First-principles data

According to MACE-MPA-0 (machine-learned potential), AuCu6Zn in No. 123 has a volume of the conventional unit cell (Z = 1) of 104.6 Å³ and a volume per atom of 13.07 Å³.

According to r2SCAN meta-GGA, Pb2KCuS2F2 in No. 115 has a volume of the conventional unit cell (Z = 1) of 161.2 Å³.

At the DFT (PBEsol) level, NpN in P63mc shows a volume of the conventional unit cell of 70.18 Å³, a number of formula units Z of 2 and a volume per atom of 17.55 Å³.

According to DFT (PBEsol), ScBiO3 in No. 221 has a volume of the conventional unit cell of 65.04 Å³, a number of atoms in the cell of 5 and a volume per atom of 13.01 Å³.

According to HISS, Ca2Sc3O6 in C2/m has a volume of the conventional unit cell (Z = 2) of 280.4 Å³.

At the r2SCAN meta-GGA level, Ca2Zn3Ga4Sn in P-4m2 shows a volume of the conventional unit cell of 199.8 Å³ and a number of formula units Z of 1.

According to r2SCAN meta-GGA, AuGaTe2 in I-42d has a volume of the conventional unit cell (16 atoms) of 481.1 Å³.

At the DFT (PBE) level, zinc-blende gallium antimonide in No. 216 shows a volume of the conventional unit cell of 240.5 Å³, a number of atoms in the cell of 8 and a volume per atom of 30.06 Å³.

According to PBEsol+U, layered lithium cobalt oxide in No. 166 has a volume of the conventional unit cell (hexagonal axes, 12 atoms) of 93.96 Å³.

At the DFT-LDA level, TaNi2 in P6/mmm shows a volume of the conventional unit cell of 37.02 Å³ and a number of atoms in the cell of 3.

At the r2SCAN meta-GGA level, MgLa2SiO6 in No. 123 shows a volume of the conventional unit cell (10 atoms) of 110.4 Å³.

According to r2SCAN meta-GGA, CaPtGa in No. 62 has a volume of the conventional unit cell of 237.6 Å³ and a number of atoms in the cell of 12.

According to MS-PBEl, SrCu2PbSb2 in No. 164 has a volume of the conventional unit cell (6 atoms) of 152.2 Å³ and a volume per atom of 25.37 Å³.

At the r²SCAN+rVV10 level, wurtzite gallium arsenide shows a volume of the conventional unit cell of 90.00 Å³ and a number of atoms in the cell of 4.

According to DFT (PBEsol), Pb6S2Se3Te in P2/m has a volume of the conventional unit cell of 339.0 Å³, a number of formula units Z of 1 and a volume per atom of 28.25 Å³.

According to PBEsol+D3, CaHN in No. 107 has a volume of the conventional unit cell of 67.22 Å³ and a number of atoms in the cell of 6.

According to r2SCAN meta-GGA, BaPdSn6 in P4/mmm has a volume of the conventional unit cell of 233.1 Å³ and a number of formula units Z of 1.

At the DFT (PBEsol) level, CdHgOTe in P-4 shows a volume of the conventional unit cell (16 atoms) of 384.5 Å³ and a volume per atom of 24.03 Å³.

At the DFT (PBEsol) level, HfNiGeSi in No. 6 shows a volume of the conventional unit cell of 122.1 Å³ and a number of formula units Z of 2.

At the r²SCAN+rVV10 level, NaSrPbLaTi4O12 in P-42m shows a volume of the conventional unit cell (Z = 1) of 234.5 Å³.

According to DFT (PBEsol), CdZnS2 in No. 156 has a volume of the conventional unit cell of 87.70 Å³, a number of formula units Z of 1 and a volume per atom of 21.92 Å³.

At the r2SCAN meta-GGA level, WSiC2 in P63mc shows a volume of the conventional unit cell of 93.27 Å³ and a number of formula units Z of 2.

At the r²SCAN+rVV10 level, RhMo7Se16 in P1 shows a volume of the conventional unit cell (Z = 1) of 498.2 Å³.

According to rev-vdW-DF2, LaYS2 in No. 123 has a volume of the conventional unit cell of 92.16 Å³ and a number of formula units Z of 1.